We ran rSCAN on PtS in P63mc (remark: doubtful: it includes the strain energy of another functional's geometry) and found that its energy difference ΔE with respect to the P42/mmc phase is 519.0 meV/atom.